Mn2FeAl3 in P4/mmm, (100) surface, ending in half a plane of Mn2Fe over 3 Al
functional: r2SCAN
tensile surface stress averaged over directions: 1.6 N/m

Ni3Zn5 in I4/mmm
functional: r2SCAN
plasma frequency: 5.18 eV
rms Fermi velocity: 5.84 ×10⁵ m/s
resistivity times mean free path: 12.9 ×10⁻¹⁶ Ω m²
lowest plasma frequency: 5.13 eV
highest plasma frequency: 5.29 eV
resistivity times mean free path along best axis: 12.6 ×10⁻¹⁶ Ω m²